Computed values

Sc3GaN (Pm-3m), neutral N vacancy, N-rich; DFT-r2SCAN; formation energy 5.46 eV
TaFe2 (P63/mmc); r²SCAN+rVV10; formation energy -0.09 eV per atom [lab value: formation enthalpy -57.8 kJ/mol]
AgMg3S4 (Pm-3m); DFT-r2SCAN; permittivity at 633 nm (ε1) 1.5; permittivity at 633 nm (ε2) 1.7
SrAuZn3 (I4mm); DFT-r2SCAN; states at the Fermi level per eV per atom of its element (Sr 4d) 0.84; states at the Fermi level per eV per atom of its element (Au 5d) 0.058; states at the Fermi level per eV per atom of its element (Zn 3d) 0.006
CuNi2Sc4 (R-3m, #166); DFT-r2SCAN; mean Bader charge (Sc) 1.40 e; mean Bader charge (Ni) -2.14 e; mean Bader charge (Cu) -1.31 e
MgZr5Sn3 (P63/mcm); DFT-r2SCAN; shear modulus 48.0 GPa; Young's modulus 125 GPa; Poisson ratio 0.30; density 7.05 g/cm³; hydrostatic bulk modulus 105 GPa
AgCuSb (P4/nmm, #129); DFT-r2SCAN; volume 18.5 Å³ per atom
BiO4Y(001) slab (P2/c, #13), a half layer of O termination above a half layer of O, O and YBi, from the bulk band edges; DFT-r2SCAN; surface electron affinity 6.74 eV
C7H5CaNO5 (P21/c, #14); r²SCAN+rVV10; electron mass within layers 9.9 m_e; electron density of states mass 8.1 m_e; effective density of conduction states at 300 K 5.8e+20 per cm³; distance to the next conduction band 0.00 eV; hole mass 18 m_e; hole mass within layers 23 m_e
CuK2P (Cmcm, #63), Ni atom occupying a Cu lattice site, 1 of 8 replaced; optPBE-vdW; net spin moment of the cell 1 μB; largest spin moment on one atom 0.605 μB
AgCu2Pt (P4mm, #99); vdW-DF2; density of states within about 0.2 eV of the Fermi level 0.319 states/eV per atom; mean Fermi velocity 8.082 10⁵ m/s
Cu2HgSSe3Sn (Aem2, #39); PET-OMat-S (machine-learned potential); formation energy -0.25 eV per atom
NaNpO6Pb2 (P21/c, #14); DFT-r2SCAN; mean electron effective mass 37.00 electron masses
ordered AgIn0.5Ga0.5O2 (R-3m, #166); DFT-r2SCAN; bulk modulus 139 GPa
InGa4Sb2As3 (R3m); DFT-PBEsol; elastic constant C44 27.24 GPa; Poisson's ratio (Hill average) 0.279; Vickers hardness (empirical estimate) 4.428 GPa; longitudinal speed of sound in a polycrystal 4.175 km/s; transverse speed of sound in a polycrystal 2.313 km/s; elastic Debye temperature 258.6 K
CuGa2Lu (Cmcm, #63); DFT-r2SCAN; mean Bader charge (Lu) 1.56 e; mean Bader charge (Cu) -0.64 e; mean Bader charge (Ga) -0.46 e
Ag3Ga5 (Pmm2, #25); DFT-r2SCAN; mean Bader basin volume (Ag) 17.9 Å³; mean Bader basin volume (Ga) 17.0 Å³
In4Mg5Pd2 (Pbam, #55); DFT-r2SCAN; density 5.93 g/cm³; energy above competing phases -9 meV/atom; cohesive energy 2.78 eV/atom; states at Fermi level 0.31 per eV per atom
LaNiPtAl (R3m); DFT-r2SCAN; field gradient Vzz (La) -14.2 ×10²¹ V/m²; field gradient's asymmetry (La) 0.00; quadrupole coupling size (La) 70.8 MHz; highest NQR line (La) 15.2 MHz; field gradient Vzz (Ni) 3.40 ×10²¹ V/m²; field gradient's asymmetry (Ni) 0.00
half-Heusler PdSnTi (F-43m, #216), hole-type charge carriers; r²SCAN+SOC (remark: The undoped crystal's own electrons and holes change the coefficient by 10 μV/K or more up to 10¹⁹ per cm³ at 600 K and up to 10²⁰ at 900 K, and the second set's often at heavier doping and lower temperature too. Those values, of which some even have their sign reversed, hang on the gap, and on giving electrons and holes the same relaxation time. HSE06 gives these bands a gap of 0.71 eV); Seebeck coefficient at 900 K (doping 1e+18 per cm³) -9 μV/K; Seebeck coefficient at 900 K (doping 1e+19 per cm³) 82 μV/K; Seebeck coefficient at 900 K (doping 1e+20 per cm³) 348 μV/K; Seebeck coefficient at 900 K (doping 1e+21 per cm³) 206 μV/K
ordered CaHf0.5Ti0.5N2 (P2/m, #10); DFT-r2SCAN; nearest neighbours (Ti–N) 2.15 Å; nearest neighbours (Hf–N) 2.20 Å; nearest neighbours (Ca–N) 2.42 Å
Ag2In2Sr (I4/mmm, #139); DFT-r2SCAN; electrons per atom (filled shells, Ag 4d) 9.8; band centre from the Fermi level (filled shells, Ag 4d) -5.04 eV; electrons per atom (filled shells, In 5s) 1.3; band centre from the Fermi level (filled shells, In 5s) -5.38 eV; electrons per atom (filled shells, In 5p) 2.4; band centre from the Fermi level (filled shells, In 5p) -2.58 eV
C3Hf4Ta2Zn3 (C2/c, #15); DFT-r2SCAN; nearest neighbours (Ta–C) 2.14 Å; nearest neighbours (Hf–C) 2.26 Å; nearest neighbours (Zn–Zn) 2.66 Å
Pm-3m CoAl(110) on Fm-3m TiN(100), fit 2; r²SCAN+rVV10; work of separation 1.76 J/m²; shortest distance across 2.06 Å; contact potential 2.16 eV
Tl3Re2OCl10 (I4/mmm); r²SCAN+rVV10 shifted to the HSE06 gap; refractive index at 589 nm (across c) 2.22; refractive index at 589 nm (along c) 2.90
Bi2CrZr4 (I4/mcm, #140); DFT-r2SCAN; net magnetic moment 0.00 μB per atom
YAB (yttrium aluminium borate) (R32, #155); BEEF-vdW; formation energy -2.84 eV per atom
CNiTi (P-62m, #189); DFT-r2SCAN (remark: metallic, and in good metals electrons carry most of the heat); bulk over shear modulus 1.94; longitudinal sound speed 8.20 km/s; transverse sound speed 4.53 km/s; mean sound speed 5.05 km/s; Debye temperature 707 K; minimum lattice thermal conductivity 2.1 W/(m K)
K3Mg2NiF9 (P-3m1); r²SCAN+U; electron density of states mass 21 m_e; effective density of conduction states at 300 K 2.3e+21 per cm³; distance to the next conduction band of its spin 0.00 eV; hole mass 27 m_e; hole density of states mass 22 m_e; effective density of valence states at 300 K 2.6e+21 per cm³
Rb2PtF4Cl2 (I4/mmm); DFT (LDA); theoretical smallest direct gap 1.568 eV
AuIrZr4 (F-43m, #216); DFT-r2SCAN; magnetisation 0.051 T; spin polarisation at Fermi level 17 %
N2O3Ti3 (Cm, #8), missing O atom, 2a position with (x, y, z) = (0.91, 0, 0.56); DD-RSH-CAM (remark: further charges may be stable); transition level above valence band (+2/+1) 2.67 eV; transition level below conduction band (+2/+1) 0.80 eV